DFT results

Q: What does r2SCAN give for the (310) surface of Ta3W2SiB2 (I4cm)?
A: The workfunction is 4.33 eV.